First-principles data

1. AgZn2Nb (No. 123): WC cell volume (Z = 1) 61.69 Å³, volume per atom 15.42 Å³
2. wurtzite GaSb (P63mc): PET-MAD-S 1.6 (machine-learned potential) unit cell volume 115.7 Å³, number of formula units Z 2
3. GaAl3Fe2 (No. 5): TPSS unit cell volume (12 atoms) 151.7 Å³
4. NbY (No. 166): LAK volume of the unit cell (hexagonal axes) 150.4 Å³, number of formula units Z 3
5. Ti2MgO5 (No. 59): GGA-PBEsol cell volume V 192.1 Å³, number of atoms in the cell 16
6. CrO5P (No. 85): r2SCAN+U+rVV10 unit cell volume (Z = 2) 152.5 Å³
7. Fe3Mg3O8 (No. 44): r2SCAN+U unit cell volume (Z = 2) 294.8 Å³
8. La5P4As (Immm): r²SCAN cell volume 566.8 Å³, number of formula units Z 2
9. monoclinic perovskite ScBiO3: r²SCAN volume of the conventional unit cell 550.8 Å³, number of formula units Z 8, volume per atom 13.77 Å³
10. Pd5ZnP (P4/mmm): HSE cell volume V (Z = 1) 103.1 Å³, volume per atom 14.72 Å³
11. BiHgMg (No. 216): GGA-PBEsol unit-cell volume 333.3 Å³, number of formula units Z 4
12. Al2NiRu (No. 4): GGA-PBEsol volume of the conventional unit cell (8 atoms) 103.7 Å³
13. Al3Y5O12 (No. 2): MACE-MPA-0 (machine-learned potential) cell volume V 231.2 Å³, number of formula units Z 1, volume per atom 11.56 Å³
14. Sn2Pb2Se2TeS (No. 25): vdW-DF2 volume of the conventional unit cell 269.2 Å³, number of formula units Z 1
15. Sr6Y2Al4O15 (C2): r²SCAN unit cell volume (54 atoms) 775.4 Å³
16. Rb3SbTe3 (R3m): DFT-LDA volume of the unit cell (hexagonal axes) 808.1 Å³, number of formula units Z 3
17. Mn2Ac2O3Se2 (No. 139): r²SCAN unit cell volume (Z = 2) 343.3 Å³
18. VMo2WS8 (No. 25): PBE+D3(BJ) cell volume V 204.1 Å³, number of formula units Z 1
19. In4Ga3N6As (R3m): PET-OMat-S (machine-learned potential) cell volume V (hexagonal axes, Z = 3) 667.3 Å³, volume per atom 15.89 Å³
20. Mg4RhGe (C2/c): r²SCAN cell volume V (24 atoms) 493.7 Å³
21. W4LuY3N12 (No. 5): SevenNet-l3i5 (machine-learned potential) unit-cell volume 628.7 Å³, number of atoms in the cell 40
22. C9H7BrCuN3O2 (P-1): r2SCAN+rVV10 conventional cell volume (Z = 2) 467.4 Å³, volume per atom 10.16 Å³
23. CoHf4Si (No. 97): GGA-PBEsol conventional cell volume 211.9 Å³, number of formula units Z 2
24. Ga5PSb4 (No. 160): GGA-PBE volume of the unit cell (hexagonal axes) 843.5 Å³, number of atoms in the cell 30, volume per atom 28.12 Å³